Simulation summary

compound & symmetry & system & theory & Seebeck coefficient at 900 K (doping 1e+18 per cm³) [μV/K] & Seebeck coefficient at 900 K (doping 1e+19 per cm³) [μV/K] & Seebeck coefficient at 900 K (doping 1e+20 per cm³) [μV/K] & Seebeck coefficient at 900 K (doping 1e+21 per cm³) [μV/K] \\
\hline
CdSeO4·H2O & P21/c & holes & r²SCAN + spin-orbit coupling & 785 & 587 & 389 & 197 \\